{"compound": "InMgBi", "space_group": "P4/nmm", "method": "MS2", "unit cell volume [Å³]": 166.1, "number of atoms in the cell": 6, "volume per atom [Å³]": 27.68}
{"compound": "Nb", "method": "optB88-vdW", "unit cell volume (2 atoms) [Å³]": 36.56}
{"compound": "rhombohedral MgCN2", "space_group": "#166", "method": "DFT (LDA)", "unit cell volume (hexagonal axes, 12 atoms) [Å³]": 127.7}
{"compound": "rhombohedral NiAg", "space_group": "#166", "method": "DFT-PBEsol", "unit cell volume (hexagonal axes) [Å³]": 81.18, "number of formula units Z": 3}
{"compound": "LiYMo3O8", "space_group": "P3m1", "method": "r2SCAN+U", "unit cell volume [Å³]": 160.0, "number of formula units Z": 1}
{"compound": "tetragonal Na2HgSiSe4", "space_group": "#82", "method": "r2SCAN+rVV10", "unit cell volume [Å³]": 437.1, "number of formula units Z": 2, "volume per atom [Å³]": 27.32}
{"compound": "α-KHF2", "space_group": "I4/mcm", "method": "SCAN", "unit cell volume [Å³]": 207.9, "number of formula units Z": 4, "volume per atom [Å³]": 12.99}
{"compound": "Cs2V2HBr5", "space_group": "Ama2", "method": "DFT-r2SCAN", "unit cell volume (40 atoms) [Å³]": 1232}
{"compound": "Ag2Al2S3Te", "space_group": "C2", "method": "MACE-MPA-0 (machine-learned potential)", "unit cell volume [Å³]": 384.0, "number of formula units Z": 2}
{"compound": "BiCdO2Cl", "space_group": "P21/m", "method": "r2SCAN+D4", "unit cell volume [Å³]": 186.8, "number of atoms in the cell": 10, "volume per atom [Å³]": 18.68}
{"compound": "Ba3Sr5Mo8O24", "space_group": "P222", "method": "r2SCAN+U", "unit cell volume [Å³]": 527.2, "number of atoms in the cell": 40}
{"compound": "RbLiAg2Te2", "space_group": "P-3m1", "method": "DFT-PBEsol", "unit cell volume (6 atoms) [Å³]": 161.0}
{"compound": "CdMg6Se2Te5", "space_group": "R3m", "method": "DFT-PBE", "unit cell volume (hexagonal axes, Z = 3) [Å³]": 1363, "volume per atom [Å³]": 32.45}
{"compound": "ZnSe", "space_group": "P6222", "method": "HSE06+D3", "unit cell volume [Å³]": 123.2, "number of atoms in the cell": 6, "volume per atom [Å³]": 20.53}
{"compound": "CdZn2STe2", "space_group": "C222", "method": "DFT-PBEsol", "unit cell volume (12 atoms) [Å³]": 287.4}
{"compound": "orthorhombic Au2SnBi", "space_group": "#51", "method": "DFT-r2SCAN", "unit cell volume [Å³]": 196.2, "number of atoms in the cell": 8, "volume per atom [Å³]": 24.52}